Calculated properties

Au₂CdSiS₄ (I-42m) was studied in PET-OMat-S (machine-learned potential), where its volume of the conventional unit cell (16 atoms) equals 358.5 Å³.

Within DFT-PBEsol, PbBi₂SnO₆ (R32) is found to have a volume of the unit cell (hexagonal axes) of 497.5 Å³ and a number of atoms in the cell of 30.

BaPbTi2O6 (Amm2) was studied in SevenNet-l3i5+D3(BJ) (machine-learned potential), where its unit cell volume (Z = 2) equals 257.4 Å³.

Within DFT-PBEsol, Ta₆PdPt (Pm-3) is found to have a volume of the conventional unit cell of 135.4 Å³ and a number of atoms in the cell of 8.

Within DFT-r2SCAN, LiCu₄Mg₅(SO₄)₅F₅ (P-1) is found to have a unit cell volume of 923.2 Å³ and a number of atoms in the cell of 80.

Within DFT-r2SCAN, LiBaCl₃ (Imma) is found to have a cell volume V of 477.0 Å³ and a number of atoms in the cell of 20.

Within r²SCAN+U+rVV10, AgCoPO4 (Pnma) is found to have a unit cell volume (Z = 4) of 326.5 Å³.

Within DFT-r2SCAN, Ni3Cu (Pm-3m) is found to have a volume of the conventional unit cell (Z = 1) of 42.76 Å³.

Within SevenNet-l3i5 (machine-learned potential), Sc₂FeAl₄Si₂ (I4/mmm) is found to have a conventional cell volume of 300.8 Å³ and a number of atoms in the cell of 18.

Si₃C (P-3m1) was studied in DFT-PBEsol, where its unit-cell volume (8 atoms) equals 115.8 Å³.

BaIn3Bi (I4mm) was studied in DFT-r2SCAN, where its unit cell volume (10 atoms) equals 331.4 Å³ and its volume per atom equals 33.14 Å³.

Cs2NaFeBr6 (Fm-3m) was studied in mBEEF (remark: not the ground state), where its unit cell volume (40 atoms) equals 1358 Å³.

Ni₃Si₇P₁₀ (C222) was studied in DFT-r2SCAN, where its unit cell volume equals 692.0 Å³, its number of atoms in the cell equals 40 and its volume per atom equals 17.30 Å³.

NaNbS₂ (P-6m2) was studied in PET-MAD-S 1.6 (machine-learned potential), where its cell volume (4 atoms) equals 72.12 Å³.

Nb₅Ge (Cmmm) was studied in PET-OMat-S (machine-learned potential), where its cell volume (12 atoms) equals 213.4 Å³ and its volume per atom equals 17.78 Å³.

CrCoPt2 (I4/mmm) was studied in DFT-PBEsol (remark: not the ground state), where its cell volume V (Z = 2) equals 104.2 Å³.

Within SevenNet-l3i5 (machine-learned potential), Fe4CoTl5 (P4/mmm) is found to have a volume of the unit cell of 174.4 Å³ and a number of atoms in the cell of 10.

Within DFT-PBEsol, MgZn7S7Se (P3m1) is found to have a conventional cell volume of 319.4 Å³ and a number of atoms in the cell of 16.

Within MACE-MPA-0 (machine-learned potential), YScO3 (R-3c) is found to have a unit cell volume (hexagonal axes, 30 atoms) of 383.1 Å³ and a volume per atom of 12.77 Å³.

BiCuSe3 (C2/m) was studied in r²SCAN+rVV10, where its volume of the unit cell (20 atoms) equals 532.6 Å³ and its volume per atom equals 26.63 Å³.

Ga₂SeI₄ (I4/mmm) was studied in optB88-vdW, where its volume of the unit cell equals 532.6 Å³ and its number of atoms in the cell equals 14.

RbFeVS₄ (I-4) was studied in DFT-r2SCAN, where its volume of the conventional unit cell equals 363.9 Å³ and its number of atoms in the cell equals 14.

Within RPBE, Ba₃InS₄Cl (I4/mcm) is found to have a unit cell volume of 1092 Å³ and a number of formula units Z of 4.

Zr2CuPdAl2 (C2/m) was studied in DFT-HSE06, where its unit cell volume equals 201.4 Å³ and its number of formula units Z equals 2.

Within r²SCAN+D4, Ag₂S (P4₃2₁2) is found to have a unit-cell volume of 237.6 Å³ and a number of formula units Z of 4.

Within r²SCAN+rVV10, Rb₂LiNp₃S₈ (P1) is found to have a conventional cell volume of 422.2 Å³ and a number of atoms in the cell of 14.

HfZn₃AlGa₂ (C2/m) was studied in HSEsol, where its conventional cell volume equals 246.7 Å³ and its number of formula units Z equals 2.

Within BLYP, Hf2NbC3 (P-3m1) is found to have a unit cell volume (Z = 1) of 75.36 Å³.

Within MACE-MPA-0 (machine-learned potential), MgCdZn2Si2O8 (C2) is found to have a conventional cell volume of 349.8 Å³ and a number of atoms in the cell of 28.

Within DFT-PBE, AgCu3SiS4 (P-43m) is found to have a conventional cell volume (Z = 1) of 160.6 Å³.

Within AM05, antiperovskite Ca₃SnO is found to have a unit cell volume of 109.8 Å³ and a number of formula units Z of 1.

L12 TiCo₃ (Pm-3m) was studied in DFT-PBEsol, where its unit-cell volume (4 atoms) equals 44.58 Å³.